According to WC, tetragonal LaTa2Ir2 (I4/mmm) has a volume of the conventional unit cell (Z = 2) of 208.9 Å³ and a volume per atom of 20.89 Å³. According to r2SCAN+rVV10, cubic iron monoaluminide (FeAl) (Pm-3m) has a volume of the conventional unit cell (Z = 1) of 23.02 Å³. According to PET-OMAD-S (machine-learned potential), monoclinic Ge5S2Te3 (Cm) has a volume of the conventional unit cell of 473.9 Å³ and a number of formula units Z of 2. According to DFT (LDA), hexagonal TaNbC2 (P-6m2) has a volume of the conventional unit cell of 44.72 Å³ and a number of formula units Z of 1.